CdAl₂Te₂Se₂ (C2) by DFT-HSE06 => unit cell volume (Z = 2) 414.3 Å³
hafnium titanium oxide (Hf₃TiO₈) (P4̄m2) by DFT-PBE => unit cell volume 132.1 Å³, number of formula units Z 1
NaNF₆ (Fm3̄m) by DFT-PBEsol (remark: doubtful) => volume of the unit cell (Z = 4) 461.7 Å³
Mg2Rh (Cmcm) by DFT-r2SCAN => volume of the conventional unit cell 195.5 Å³, number of formula units Z 4, volume per atom 16.29 Å³
HfTaBeSi (P21/m) by DFT-r2SCAN => unit-cell volume (Z = 2) 119.7 Å³
intermetallic Sc₈ReAu₂ (C2/m) by DFT-r2SCAN => unit cell volume (Z = 2) 468.2 Å³, volume per atom 21.28 Å³
MgGe₃S₂Se₂ (R3̄m) by SevenNet-l3i5 (machine-learned potential) => unit-cell volume (hexagonal axes) 505.7 Å³, number of atoms in the cell 24
rubidium aluminum titanium oxide (RbAlTiO₄) (Pna2₁) by DFT-r2SCAN => unit cell volume 477.1 Å³, number of formula units Z 4
scandium rhodium silicide (ScRh₂Si₂) (I4/mmm) by DFT-r2SCAN => volume of the conventional unit cell 153.9 Å³, number of formula units Z 2
copper(I) iodide-V by r2SCAN+D4 => volume of the conventional unit cell (4 atoms) 106.1 Å³
In3AsS2 (Immm) by r2SCAN+rVV10 => conventional cell volume (Z = 2) 265.4 Å³, volume per atom 22.12 Å³
TaW2MoP4 (Amm2) by DFT-r2SCAN => unit-cell volume (16 atoms) 236.4 Å³, volume per atom 14.77 Å³